Simulation summary

AgPt, slab model of the (10$\bar{1}$1) surface, approximately 9 Å in thickness, {20-21}-oriented in the parent hexagonal frame, zinc in place of the outermost silver / DFT-HSE06 / N(E) within ~0.2 eV of E$_{F}$: 0.466 states/eV per atom
Zr$_{2}$HfSe$_{4}$ [C2/m] / DFT-r2SCAN / G: 41.9 GPa / Young's modulus: 107 GPa / Poisson's coefficient ν: 0.28 / density: 7.13 g/cm^3 / B: 78.9 GPa / universal anisotropy index A^U: 0.76
MnK$_{2}$F$_{4}$ [I4/mmm] / r²SCAN+U / mean K Bader volume: 19.8 Å³ / mean Mn Bader volume: 9.4 Å³ / mean F Bader volume: 16.2 Å³
Cu$_{3}$Ti$_{2}$Zr$_{3}$ [Immm] / DFT-r2SCAN / Curie–Weiss temperature: 145 K
Al$_{4}$AgBa$_{2}$Si$_{3}$ [P$\bar{4}$m2] / DFT-r2SCAN / mean net atomic charge of Ba from Bader analysis: 1.18 e / mean net atomic charge of Ag from Bader analysis: -1.32 e / mean net atomic charge of Al from Bader analysis: 1.26 e / mean net atomic charge of Si from Bader analysis: -2.03 e
VKCs$_{2}$OF$_{5}$ [I4mm] / r²SCAN+U shifted to the HSE06 gap / n$_{o}$(589 nm): 1.54 / RI at 589 nm (along c): 1.67
ZnRh$_{4}$Y$_{5}$ [P4/mmm] / DFT-r2SCAN / CIELAB lightness: 74 / redness (a*): 8 / b*: 13 / colour coordinate C* (CIELAB): 15
YBO$_{3}$ [P$\bar{1}$], at T = 600 K / DFT-r2SCAN / median mean free path Λ of thermal energy carriers: 7.3 nm / median velocity of the phonons responsible for heat conduction: 3.3 km s⁻¹ / median phonon scattering time for heat-carrying modes: 1.7 ps
MnCo$_{4}$S$_{8}$ [C2/m], at T = 600 K / DFT-r2SCAN / size of cubic forces relative to harmonic forces in per cent for classical thermal motion: 23 / percentage contribution of four-phonon processes to the scattering of heat-carrying phonons: 8 / percentage contribution of tunneling to thermal conductivity: 7
TiVC [I-42d] / DFT-r2SCAN / density: 5.11 g/cm^3 / energy relative to competing phases: 69 meV/atom / atomisation energy per atom: 6.28 eV per atom / D(E$_{F}$): 0.44 per eV per atom
Pd$_{2}$CuF$_{6}$ [P2$_{1}$/c] / DFT-r2SCAN / cell volume per atom: 13.1 Å3/atom
GaCoY$_{2}$ [P2$_{1}$/m] / DFT-r2SCAN / G: 22.1 GPa / Young's modulus: 59.4 GPa / Poisson's coefficient ν: 0.35 / density: 5.71 g/cm^3 / B: 64.0 GPa / universal anisotropy index A^U: 1.9
AuZr$_{2}$P [Amm2] / DFT-PBEsol / minimum optical phonon frequency ω$_{min}$ at the Γ point (imaginary modes negative): 106.0 1/cm / λ$_{e}$-ph: 0.763 / 300 K electron mean free path: 2.353 nm
CaLaTi2O6 [Pmn21] / DFT-r2SCAN / magnetization: 0.092 T / P(E$_{F}$): 54 %
WMnLaSrO$_{6}$ [I$\bar{4}$] / r²SCAN+U / electron effective mass m*: 2.90 m₀
InAl$_{3}$Ta$_{2}$ [Fmmm] / DFT-PBEsol / minimum optical phonon frequency ω$_{min}$ at the Γ point (imaginary modes negative): 32.43 1/cm